First-principles data

orthorhombic Cd4TeSe3 (Pmm2) by an estimate of the branch point (r2SCAN+rVV10) -> charge neutrality level above the VBM 0.98 eV